{"compound": "Au3Mg4Pt", "space_group": "P4/mmm", "method": "r2SCAN meta-GGA", "energy above hull [meV/atom]": 7, "cohesive energy [eV/atom]": 3.53, "states at Fermi level [per eV per atom]": 0.27, "unenhanced Sommerfeld coefficient [mJ/(mol K²)]": 5.12, "density [g/cm³]": 10.8, "formation energy with spin-orbit coupling [eV/atom]": -0.673}
{"compound": "YbIn2P2", "space_group": "R-3m", "method": "r2SCAN meta-GGA", "energy above hull [meV/atom]": 0.0, "cohesive energy [eV/atom]": 3.50, "states at Fermi level [per eV per atom]": 0.06, "unenhanced Sommerfeld coefficient [mJ/(mol K²)]": 0.75, "density [g/cm³]": 6.35, "formation energy with spin-orbit coupling [eV/atom]": -0.769}
{"compound": "Ba2GaGe3Mg4", "space_group": "P-4m2", "method": "r2SCAN meta-GGA", "energy above hull [meV/atom]": 41, "cohesive energy [eV/atom]": 3.03, "states at Fermi level [per eV per atom]": 0.45, "unenhanced Sommerfeld coefficient [mJ/(mol K²)]": 10.7, "density [g/cm³]": 4.38}
{"compound": "Sc3ZrNi4", "space_group": "R-3m", "method": "r2SCAN meta-GGA", "energy above hull [meV/atom]": 23, "cohesive energy [eV/atom]": 4.99, "states at Fermi level [per eV per atom]": 0.68, "unenhanced Sommerfeld coefficient [mJ/(mol K²)]": 12.80, "density [g/cm³]": 6.05}
{"compound": "BiGaSe", "space_group": "P3m1", "method": "r²SCAN+rVV10", "energy above hull [meV/atom]": 76, "cohesive energy [eV/atom]": 3.14, "states at Fermi level [per eV per atom]": 0.16, "unenhanced Sommerfeld coefficient [mJ/(mol K²)]": 1.14, "density [g/cm³]": 7.09, "formation energy with spin-orbit coupling [eV/atom]": -0.369}
{"compound": "V2CoGa", "space_group": "P4/mmm", "method": "r2SCAN meta-GGA", "energy above hull [meV/atom]": 67, "cohesive energy [eV/atom]": 4.46, "states at Fermi level [per eV per atom]": 0.81, "unenhanced Sommerfeld coefficient [mJ/(mol K²)]": 7.68, "density [g/cm³]": 7.52}
{"compound": "Sc3ZrSn", "space_group": "P21/m", "method": "r2SCAN meta-GGA", "energy above hull [meV/atom]": 55, "cohesive energy [eV/atom]": 4.56, "states at Fermi level [per eV per atom]": 0.68, "unenhanced Sommerfeld coefficient [mJ/(mol K²)]": 7.95, "density [g/cm³]": 5.00, "formation energy with spin-orbit coupling [eV/atom]": -0.357}
{"compound": "BCuIr", "space_group": "Fdd2", "method": "r2SCAN meta-GGA", "energy above hull [meV/atom]": 0.0, "cohesive energy [eV/atom]": 5.95, "states at Fermi level [per eV per atom]": 0.16, "unenhanced Sommerfeld coefficient [mJ/(mol K²)]": 1.14, "density [g/cm³]": 12.62, "formation energy with spin-orbit coupling [eV/atom]": -0.199}
{"compound": "BaCuRh", "space_group": "P-6m2", "method": "r2SCAN meta-GGA", "energy above hull [meV/atom]": 83, "cohesive energy [eV/atom]": 3.87, "states at Fermi level [per eV per atom]": 0.27, "unenhanced Sommerfeld coefficient [mJ/(mol K²)]": 1.92, "density [g/cm³]": 7.03}
{"compound": "GeInPt", "space_group": "R-3m", "method": "r2SCAN meta-GGA", "energy above hull [meV/atom]": 38, "cohesive energy [eV/atom]": 4.42, "states at Fermi level [per eV per atom]": 0.33, "unenhanced Sommerfeld coefficient [mJ/(mol K²)]": 2.31, "density [g/cm³]": 10.62, "formation energy with spin-orbit coupling [eV/atom]": -0.422}
{"compound": "Co2SiSr", "space_group": "R-3m", "method": "r2SCAN meta-GGA", "energy above hull [meV/atom]": 32, "cohesive energy [eV/atom]": 4.26, "states at Fermi level [per eV per atom]": 0.26, "unenhanced Sommerfeld coefficient [mJ/(mol K²)]": 2.44, "density [g/cm³]": 5.00}
{"compound": "dhcp Gd", "method": "r2SCAN meta-GGA", "energy above hull [meV/atom]": 32, "cohesive energy [eV/atom]": 3.99, "states at Fermi level [per eV per atom]": 0.64, "unenhanced Sommerfeld coefficient [mJ/(mol K²)]": 1.51, "density [g/cm³]": 7.59, "experimental value": "Gd (hexagonal, P63/mmc): cohesive energy = 4.14 eV per atom; Gd (phase not stated): density = 7.9 g/cm³ (one of several solid forms); Gd (α, P63/mmc): Sommerfeld coefficient = 4.48 mJ/(mol K²)"}
{"compound": "Co3Ge", "space_group": "Cmcm", "method": "r2SCAN meta-GGA", "energy above hull [meV/atom]": 60, "cohesive energy [eV/atom]": 4.51, "states at Fermi level [per eV per atom]": 0.55, "unenhanced Sommerfeld coefficient [mJ/(mol K²)]": 5.24, "density [g/cm³]": 9.17}
{"compound": "CFe2GeSc2Si", "space_group": "Cm", "method": "r2SCAN meta-GGA", "energy above hull [meV/atom]": 9, "cohesive energy [eV/atom]": 5.34, "states at Fermi level [per eV per atom]": 0.39, "unenhanced Sommerfeld coefficient [mJ/(mol K²)]": 6.44, "density [g/cm³]": 5.19}
{"compound": "AlCoTi", "space_group": "P63/mmc", "method": "r2SCAN meta-GGA", "energy above hull [meV/atom]": 77, "cohesive energy [eV/atom]": 4.81, "states at Fermi level [per eV per atom]": 0.12, "unenhanced Sommerfeld coefficient [mJ/(mol K²)]": 0.84, "density [g/cm³]": 5.39}
{"compound": "Ca2PtGa3", "space_group": "Cm", "method": "r2SCAN meta-GGA", "energy above hull [meV/atom]": 2, "cohesive energy [eV/atom]": 3.85, "states at Fermi level [per eV per atom]": 0.31, "unenhanced Sommerfeld coefficient [mJ/(mol K²)]": 4.44, "density [g/cm³]": 6.52, "formation energy with spin-orbit coupling [eV/atom]": -0.783}
{"compound": "S2SbSc4", "space_group": "Cmcm", "method": "r2SCAN meta-GGA", "energy above hull [meV/atom]": 16, "cohesive energy [eV/atom]": 5.09, "states at Fermi level [per eV per atom]": 0.37, "unenhanced Sommerfeld coefficient [mJ/(mol K²)]": 6.16, "density [g/cm³]": 4.25, "formation energy with spin-orbit coupling [eV/atom]": -1.583}
{"compound": "AgGa9Y2", "space_group": "P4/mmm", "method": "r2SCAN meta-GGA", "energy above hull [meV/atom]": 97, "cohesive energy [eV/atom]": 3.36, "states at Fermi level [per eV per atom]": 0.26, "unenhanced Sommerfeld coefficient [mJ/(mol K²)]": 7.4, "density [g/cm³]": 6.78}
{"compound": "C2Cr3Ga2V", "space_group": "P3m1", "method": "r2SCAN meta-GGA", "energy above hull [meV/atom]": 24, "cohesive energy [eV/atom]": 4.72, "states at Fermi level [per eV per atom]": 0.58, "unenhanced Sommerfeld coefficient [mJ/(mol K²)]": 10.96, "density [g/cm³]": 6.70}
{"compound": "Au4BiGeLa2", "space_group": "P-3m1", "method": "r2SCAN meta-GGA", "energy above hull [meV/atom]": 87, "cohesive energy [eV/atom]": 4.17, "states at Fermi level [per eV per atom]": 0.40, "unenhanced Sommerfeld coefficient [mJ/(mol K²)]": 7.60, "density [g/cm³]": 11.59, "formation energy with spin-orbit coupling [eV/atom]": -0.703}
{"compound": "AlAuCuZr", "space_group": "P63mc", "method": "r2SCAN meta-GGA", "energy above hull [meV/atom]": 23, "cohesive energy [eV/atom]": 4.66, "states at Fermi level [per eV per atom]": 0.45, "unenhanced Sommerfeld coefficient [mJ/(mol K²)]": 4.28, "density [g/cm³]": 9.30, "formation energy with spin-orbit coupling [eV/atom]": -0.537}
{"compound": "CsK2Pt3P2", "space_group": "R-3m", "method": "r²SCAN+rVV10", "energy above hull [meV/atom]": 5, "cohesive energy [eV/atom]": 4.12, "states at Fermi level [per eV per atom]": 0.60, "unenhanced Sommerfeld coefficient [mJ/(mol K²)]": 11.36, "density [g/cm³]": 7.44, "formation energy with spin-orbit coupling [eV/atom]": -0.583}
{"compound": "F8LaNa2Sr", "space_group": "I-4m2", "method": "r2SCAN meta-GGA", "energy above hull [meV/atom]": 94, "cohesive energy [eV/atom]": 4.71, "states at Fermi level [per eV per atom]": 0.73, "unenhanced Sommerfeld coefficient [mJ/(mol K²)]": 20.8, "density [g/cm³]": 3.90}
{"compound": "AlMg2Ni3", "space_group": "R-3m", "method": "r2SCAN meta-GGA", "energy above hull [meV/atom]": 6, "cohesive energy [eV/atom]": 3.83, "states at Fermi level [per eV per atom]": 0.35, "unenhanced Sommerfeld coefficient [mJ/(mol K²)]": 4.92, "density [g/cm³]": 5.14}
{"compound": "AlW3", "space_group": "Pm-3n", "method": "r2SCAN meta-GGA", "energy above hull [meV/atom]": 0.0, "cohesive energy [eV/atom]": 6.96, "states at Fermi level [per eV per atom]": 0.39, "unenhanced Sommerfeld coefficient [mJ/(mol K²)]": 3.64, "density [g/cm³]": 15.63, "formation energy with spin-orbit coupling [eV/atom]": -0.064}
{"compound": "Hf2InZn2", "space_group": "Cmmm", "method": "r2SCAN meta-GGA", "energy above hull [meV/atom]": 0.0, "cohesive energy [eV/atom]": 3.91, "states at Fermi level [per eV per atom]": 0.38, "unenhanced Sommerfeld coefficient [mJ/(mol K²)]": 4.45, "density [g/cm³]": 10.92, "formation energy with spin-orbit coupling [eV/atom]": -0.293}
{"compound": "KCuNiSe3", "space_group": "P21/m", "method": "r2SCAN meta-GGA", "energy above hull [meV/atom]": 58, "cohesive energy [eV/atom]": 3.38, "states at Fermi level [per eV per atom]": 0.36, "unenhanced Sommerfeld coefficient [mJ/(mol K²)]": 5.04, "density [g/cm³]": 4.96}
{"compound": "MgRhRuV", "space_group": "F-43m", "method": "r2SCAN meta-GGA", "energy above hull [meV/atom]": 55, "cohesive energy [eV/atom]": 4.93, "states at Fermi level [per eV per atom]": 0.07, "unenhanced Sommerfeld coefficient [mJ/(mol K²)]": 0.72, "density [g/cm³]": 8.42}
{"compound": "Sc2Ru5GeSi2", "space_group": "P4/mbm", "method": "r2SCAN meta-GGA", "energy above hull [meV/atom]": 13, "cohesive energy [eV/atom]": 6.00, "states at Fermi level [per eV per atom]": 0.43, "unenhanced Sommerfeld coefficient [mJ/(mol K²)]": 10.0, "density [g/cm³]": 8.15}
{"compound": "Co4Ga5Mn", "space_group": "P4/mmm", "method": "r2SCAN meta-GGA", "energy above hull [meV/atom]": 33, "cohesive energy [eV/atom]": 3.81, "states at Fermi level [per eV per atom]": 0.36, "unenhanced Sommerfeld coefficient [mJ/(mol K²)]": 8.4, "density [g/cm³]": 8.79}
{"compound": "K2PaPd3S6", "space_group": "Fmmm", "method": "r2SCAN meta-GGA", "energy above hull [meV/atom]": 9, "cohesive energy [eV/atom]": 4.34, "states at Fermi level [per eV per atom]": 0.47, "unenhanced Sommerfeld coefficient [mJ/(mol K²)]": 13.3, "density [g/cm³]": 4.70, "formation energy with spin-orbit coupling [eV/atom]": -1.172}
{"compound": "YSc2Pt9", "space_group": "P4/mmm", "method": "r2SCAN meta-GGA", "energy above hull [meV/atom]": 6, "cohesive energy [eV/atom]": 6.37, "states at Fermi level [per eV per atom]": 0.74, "unenhanced Sommerfeld coefficient [mJ/(mol K²)]": 21.0, "density [g/cm³]": 16.5, "formation energy with spin-orbit coupling [eV/atom]": -1.056}